Sn2NiCa (Cmcm, orthorhombic) was studied in r2SCAN meta-GGA, where its 3d orbital population per Ni atom (occupied states) equals 9.0, its occupied Ni 3d band center relative to the Fermi level equals -1.98 eV, its 5s orbital population per Sn atom (occupied states) equals 1.6, its occupied Sn 5s band center relative to the Fermi level equals -7.61 eV, its 5p orbital population per Sn atom (occupied states) equals 3.1 and its occupied Sn 5p band center relative to the Fermi level equals -3.20 eV.

Within r2SCAN meta-GGA, Al3GaNiY (Cmcm, orthorhombic) is found to have a mean net atomic charge of Y from Bader analysis of 1.54 e, a mean net atomic charge of Ni from Bader analysis of -3.84 e, a mean net atomic charge of Ga from Bader analysis of -1.03 e and a mean net atomic charge of Al from Bader analysis of 1.11 e.

The (110) surface plane of YK2O6I (Fm-3m, cubic) (11.6 Å slab) was studied in HSE06 hybrid DFT, where its computed band gap equals 3.5 eV.

Te on the Cd site in ordered Cd0.25Zn0.75Te (P-43m, cubic) was studied in r2SCAN+rVV10 with HSE06 band edges (remark: further charges may be stable), where its (2+/+) CTL above the VBM equals 0.27 eV, its (2+/+) CTL below the CBM equals 1.77 eV, its (+/0) CTL above the VBM equals 0.56 eV, its (+/0) CTL below the CBM equals 1.48 eV, its (0/2-) CTL above the VBM equals 1.43 eV and its (0/2-) CTL below the CBM equals 0.61 eV.